Calculated properties

Task: estimate the r2SCAN result for Ca<sub>7</sub>Mg<sub>10</sub>Al<sub>16</sub>Te<sub>40</sub> [R3].
Answer: conventional cell volume (hexagonal axes) 7093 Å³, number of formula units Z 3 and volume per atom 32.39 Å³

Task: estimate the r2SCAN result for Zr<sub>2</sub>Al [I4/mcm].
Answer: conventional cell volume 252.3 Å³ and number of formula units Z 4

Task: estimate the MACE-MPA-0 (machine-learned potential) result for CaFe2ZrO6 [R32].
Answer: conventional cell volume (hexagonal axes, 30 atoms) 343.4 Å³

Q: What does PET-OMat-S (machine-learned potential) give for BaNiO3 [Pm-3m]?
A: The conventional cell volume (5 atoms) is 65.76 Å³ and the volume per atom is 13.15 Å³.

Q: What does LDA give for NiRu3Si8 [Pm-3m]?
A: The conventional cell volume is 169.7 Å³ and the number of formula units Z is 1.

Task: estimate the SevenNet-0 (machine-learned potential) result for TlInTi<sub>2</sub>O<sub>7</sub> [C2].
Answer: conventional cell volume 320.3 Å³ and number of formula units Z 2

Q: What does r2SCAN+rVV10 give for Ni<sub>3</sub>Sn [I4/mmm]?
A: The conventional cell volume is 99.42 Å³ and the number of atoms in the cell is 8.

Q: What does r2SCAN+D4 give for Zn3Bi2S2Cl8 [C2/m]?
A: The conventional cell volume (Z = 2) is 711.9 Å³.

Task: estimate the r2SCAN result for BaMnCuAs<sub>2</sub> [P4/nmm].
Answer: conventional cell volume 221.8 Å³ and number of atoms in the cell 10

Q: What does r2SCAN+rVV10 give for CsSc<sub>9</sub>Te<sub>12</sub> [P-31m]?
A: The conventional cell volume is 724.2 Å³, the number of atoms in the cell is 22 and the volume per atom is 32.92 Å³.

Q: What does r2SCAN give for CaDyScSe<sub>4</sub> [P2/m]?
A: The conventional cell volume is 191.0 Å³, the number of atoms in the cell is 7 and the volume per atom is 27.29 Å³.

Q: What does r2SCAN give for CdCu<sub>4</sub>S<sub>4</sub>Se [R3m]?
A: The conventional cell volume (hexagonal axes, 30 atoms) is 572.6 Å³ and the volume per atom is 19.09 Å³.

Q: What does r2SCAN give for Ca<sub>2</sub>Cu<sub>2</sub>I [P6<sub>3</sub>/mmc]?
A: The conventional cell volume (Z = 2) is 258.1 Å³.

Q: What does PBEsol give for InScN<sub>2</sub> [P3m1]?
A: The conventional cell volume is 59.13 Å³ and the number of atoms in the cell is 4.

Q: What does PBEsol give for Sn<sub>2</sub>Zn<sub>2</sub>SeTe<sub>3</sub> [Cm]?
A: The conventional cell volume is 423.5 Å³ and the number of formula units Z is 2.

Task: estimate the r2SCAN result for Ti<sub>2</sub>TaC [P6<sub>3</sub>/mmc].
Answer: conventional cell volume 114.3 Å³ and number of formula units Z 2

Q: What does PBE give for GaAlN<sub>2</sub> [Cm]?
A: The conventional cell volume is 268.6 Å³ and the number of formula units Z is 6.

Q: What does r2SCAN give for CaMgAl<sub>4</sub> [F-43m]?
A: The conventional cell volume (Z = 4) is 478.1 Å³.

Q: What does r2SCAN give for Pd<sub>3</sub>Cu<sub>2</sub> [P4/mmm]?
A: The conventional cell volume (Z = 2) is 136.1 Å³.

Q: What does BLYP+SOC give for Fr<sub>2</sub>GeCl<sub>4</sub> [I4/mmm]?
A: The conventional cell volume (Z = 2) is 550.2 Å³ and the volume per atom is 39.30 Å³.

Task: estimate the r2SCAN+rVV10 result for Ti<sub>4</sub>CoSn [P4/mcc].
Answer: conventional cell volume 203.0 Å³ and number of formula units Z 2

Task: estimate the SevenNet-l3i5 (machine-learned potential) result for YRu2GeSi [Fmm2].
Answer: conventional cell volume (20 atoms) 347.8 Å³

Q: What does r2SCAN+rVV10 give for Co<sub>3</sub>Al<sub>2</sub>Ge [P-3m1]?
A: The conventional cell volume is 68.10 Å³ and the number of atoms in the cell is 6.

Q: What does LDA give for Hf4Pt3Pd [Pm]?
A: The conventional cell volume is 142.6 Å³ and the number of formula units Z is 1.